First-principles data

NaBaYSe3 (space group Cmcm) was studied in hybrid DFT (HSE06), where its volume of the unit cell equals 678.0 Å³, its number of formula units Z equals 4 and its volume per atom equals 28.25 Å³. Within DFT (r2SCAN), Nb4N5 (space group I4/m) is found to have a cell volume of 202.5 Å³, a number of atoms in the cell of 18 and a volume per atom of 11.25 Å³. Ni2BiLaO6 (space group P2_1/m) was studied in r²SCAN+U, where its unit cell volume equals 234.6 Å³ and its number of formula units Z equals 2. Within MACE-MPA-0 (machine-learned potential), GaIn3O6 (space group R3) is found to have a unit cell volume (hexagonal axes, 30 atoms) of 370.1 Å³. Within hybrid DFT (HSE06), trititanium aluminide (Ti3Al) (space group P6_3/mmc) is found to have a conventional cell volume (8 atoms) of 131.4 Å³. Within r²SCAN+rVV10, B2SeS (space group P6_3mc) is found to have a conventional cell volume of 120.4 Å³ and a number of atoms in the cell of 8. Within DFT (r2SCAN), Sm9Sb5O5 (space group P4/n) is found to have a unit cell volume of 919.6 Å³, a number of atoms in the cell of 38 and a volume per atom of 24.20 Å³. hcp Fe (space group P63/mmc) was studied in DFT (r2SCAN), where its unit cell volume equals 19.74 Å³ and its number of atoms in the cell equals 2. Within DFT (r2SCAN), Pd3Na2Si (space group R-3m) is found to have a unit cell volume (hexagonal axes, 18 atoms) of 302.0 Å³. Within DFT (PBE), SnSiO4 (space group I4_1/amd) is found to have a volume of the unit cell of 263.8 Å³ and a number of formula units Z of 4. TaGa2Cu2Se5 (space group P-1) was studied in r²SCAN+rVV10, where its cell volume V equals 1699 Å³ and its number of formula units Z equals 8. Cu2NiCo (space group R-3m) was studied in EAM (force field), where its cell volume (hexagonal axes) equals 136.5 Å³ and its number of atoms in the cell equals 12. Ta2Pt2SiGe (space group Pmn21) was studied in DFT (r2SCAN), where its cell volume equals 186.1 Å³ and its number of atoms in the cell equals 12. Within SOGGA, InAl5As4Bi2 (space group P3m1) is found to have a conventional cell volume of 314.0 Å³ and a number of atoms in the cell of 12. Within DFT (r2SCAN), GdMg11Si12O35N (space group Pm) is found to have a unit cell volume (Z = 1) of 500.4 Å³. AuAg (space group P-6m2) was studied in EAM (force field), where its unit cell volume (Z = 1) equals 33.69 Å³ and its volume per atom equals 16.85 Å³. Pd12Pt3Fe (space group P4/mmm) was studied in MACE-MPA-0 (machine-learned potential), where its unit cell volume equals 243.8 Å³ and its number of atoms in the cell equals 16. Within DFT (r2SCAN), Re2MoW6O24F3 (space group C2/m) is found to have a cell volume V of 991.4 Å³, a number of formula units Z of 2 and a volume per atom of 13.77 Å³. Within DFT (r2SCAN), LaMg2Lu (space group Fm-3m) is found to have a unit cell volume (Z = 4) of 456.4 Å³. Within r²SCAN+rVV10, MnI2·2H2O (space group Imm2) is found to have a unit-cell volume (18 atoms) of 313.0 Å³. Within mBEEF, Au2RbCsSe2 (space group Amm2) is found to have a cell volume (12 atoms) of 447.7 Å³ and a volume per atom of 37.31 Å³. Within MACE-MPA-0 (machine-learned potential), Sn3Ag5Ni4 (space group P3m1) is found to have a unit-cell volume of 197.8 Å³ and a number of atoms in the cell of 12. Within SevenNet-0 (machine-learned potential), MoWTaP3 (space group P3m1) is found to have a unit-cell volume (Z = 1) of 90.07 Å³. CuRbC2 (space group P4/mmm) was studied in hybrid DFT (HSE06), where its conventional cell volume (Z = 1) equals 103.4 Å³.